First-principles data

- Sr2CuO2ClI [I4mm]: r2SCAN meta-GGA cell volume 291.3 Å³, number of formula units Z 2